## Ca₄N₂BrI (R-3m, No. 166)
MGGAC results
electron band mass: 0.57 m_e

## CoGeTe₃ (R-3, No. 148), absolute temperature 600 K
r²SCAN+rVV10 results
median group velocity of heat-carrying phonons along the direction of highest thermal conductivity: 2.1 km/s
median τ of heat-carrying phonons along the κ_max direction: 22 ps